Crystal, Space group, Theory, Remark, Result
Sc4SbS3, Pmm2, HISS, -, volume of the conventional unit cell 159.1 Å³; number of formula units Z 1
Fe2Ge3, P-4c2, HSE06, -, unit cell volume 298.6 Å³; number of atoms in the cell 20
AlO(OH), Pmn21, r2SCAN+D4, -, unit-cell volume 55.92 Å³; number of atoms in the cell 8
PdCuAg5Au, Fmm2, PBEsol, doubtful: it relaxed to a cell whose proportions differ from the given one's by over 8%, conventional cell volume (32 atoms) 504.7 Å³
NaBaAgSnTe2S2, C2, rev-vdW-DF2, -, cell volume (Z = 2) 472.5 Å³
CaZnGe, P-62m, r2SCAN, -, unit-cell volume (Z = 3) 183.1 Å³
lacunar spinel V4AlS8, F-43m, MACE-MPA-0 (machine-learned potential), -, cell volume (Z = 4) 910.4 Å³
Ag, Fm-3m, SCC-DFTB (tight binding), -, volume of the conventional unit cell (4 atoms) 77.06 Å³
GaAlBAs3, P3m1, LDA, -, conventional cell volume 115.8 Å³; number of formula units Z 1
SnMo3SiN5, P-1, r2SCAN+rVV10, -, cell volume V 470.8 Å³; number of formula units Z 4
Zn3InGaO6, R3m, SevenNet-l3i5+D3(BJ) (machine-learned potential), -, "volume of the unit cell (hexagonal axes, Z = 3) 409.7 Å³; volume per atom 12.42 Å³"
SrSiAs2, I-42d, mBEEF, -, unit-cell volume 412.6 Å³; number of atoms in the cell 16
Mg3CdZn2Se6, Cm, r2SCAN, -, conventional cell volume (Z = 2) 610.7 Å³; volume per atom 25.45 Å³
Sc2MgC, P4/nmm, r2SCAN, -, conventional cell volume 147.0 Å³; number of atoms in the cell 8
2H-BaMnO3, P63/mmc, PBEsol, -, conventional cell volume (Z = 2) 135.2 Å³
TaNb2Te4Se2, P3m1, r2SCAN+rVV10, -, volume of the unit cell 239.3 Å³; number of formula units Z 1
CdZn2Te3, Cc, r2SCAN+rVV10, -, unit cell volume 724.3 Å³; number of atoms in the cell 24
Ca2MnCl6, Pnnm, r2SCAN+U+rVV10, -, unit cell volume 472.0 Å³; number of formula units Z 2; volume per atom 26.22 Å³
LaTlSeTe, P-6m2, vdW-DF-C09, -, conventional cell volume (8 atoms) 270.9 Å³; volume per atom 33.86 Å³
InGa2P3, C2, MACE-MPA-0 (machine-learned potential), -, unit cell volume (24 atoms) 546.5 Å³
Ba6AsSe2I3, C2/m, r2SCAN+rVV10, -, cell volume (24 atoms) 942.2 Å³; volume per atom 39.26 Å³
YOsGe3, I4mm, LDA, -, unit-cell volume 184.0 Å³; number of formula units Z 2
LiCu, Pm-3m, PBE, -, unit cell volume 25.71 Å³; number of atoms in the cell 2
Pt2TeSe3, P2/m, PBE+D3(BJ), -, volume of the conventional unit cell 250.9 Å³; number of atoms in the cell 12
LaAsTe, Pnma, r2SCAN+rVV10, -, unit cell volume 344.8 Å³; number of formula units Z 4
Ir3In4, R-3m, PET-OMat-S (machine-learned potential), -, "unit-cell volume (hexagonal axes, 21 atoms) 400.3 Å³; volume per atom 19.06 Å³"
C2H8N10, P21/c, r2SCAN+rVV10, -, unit-cell volume 713.6 Å³; number of formula units Z 4
ZnGeAs2, R3m, r2SCAN, -, volume of the unit cell (hexagonal axes) 273.1 Å³; number of atoms in the cell 12; volume per atom 22.76 Å³
trirutile-type NiTa2O6, -, LDA, -, volume of the unit cell 195.3 Å³; number of atoms in the cell 18
CsTaMoO6, Cc, r2SCAN, -, cell volume V (Z = 4) 568.4 Å³; volume per atom 15.79 Å³
CaRuO2Se, P4/mmm, LDA, -, volume of the conventional unit cell 76.43 Å³; number of formula units Z 1; volume per atom 15.29 Å³
GaAl4P5, I-4m2, LDA, -, conventional cell volume 401.2 Å³; number of formula units Z 2